Calculated properties

1. anti-CdCl2-type Y₂C: PBEsol formation energy -0.33 eV per atom
2. Mn₅ZnGa₄ in P4/mmm: SevenNet-0 (machine-learned potential) (remark: without LO-TO splitting) highest zone-center phonon frequency 228 cm⁻¹
3. Ba3CaSi2 in Ibam, at 300 K: r²SCAN frequency below which heat is carried (50%) 33 cm-1, frequency below which heat is carried (90%) 139 cm-1
4. CCl₃F₃Ge in C2/m: HSE06+BSE binding energy of the lowest direct exciton 3.027 eV, energy of the lowest bright exciton 3.920 eV, refractive index at 589 nm with excitons 1.624
5. Ta₂Cr in P4/nmm: GAM lowest optical phonon at the zone centre (negative if imaginary) 77.52 cm⁻¹
6. TaTe5 in Cmcm: r2SCAN+rVV10 interband ε2 (3 eV) 10, interband ε2 (5 eV) 8.8
7. Mg₃Sb₂ in R3̄c, Sb-121 Moessbauer spectrometry: r2SCAN+rVV10 isomer shift against InSb (Sb) 1.25 mm/s, quadrupole coupling (Sb) 0.39 mm/s, field gradient Vzz (Sb) -0.89 ×10²¹ V/m², field gradient's asymmetry (Sb) 0.00
8. CaNiIr in Imma, (211) facet, ISPIN = 1: PBEsol surface energy 1.70 J/m²
9. Y₂PdN₂ in I4/mmm: MACE-MPA-0 (machine-learned potential) shear modulus (Hill average) 69.38 GPa, Young's modulus (Hill average) 176.2 GPa, elastic constant C11 247.5 GPa, elastic constant C12 71.28 GPa, elastic constant C13 68.62 GPa, elastic constant C33 236.6 GPa
10. La₂MnTiS₆ in P2₁/c: r²SCAN net magnetic moment 0.00 μB per atom
11. ZrV2B6 in P6/mmm: PBEsol lowest optical phonon at the zone centre (negative if imaginary) 254.6 cm⁻¹, resistivity from phonons at 300 K (in the basal plane) 10.86 μΩ cm, resistivity from phonons at 300 K (along c) 9.400 μΩ cm, electron-phonon coupling constant λ 0.291, electrons' mean free path at 300 K 10.03 nm
12. C₁₀H₁₆O₅ in P2₁: r2SCAN+rVV10 energy above hull 178 meV/atom, cohesive energy 4.55 eV/atom, density 1.47 g/cm³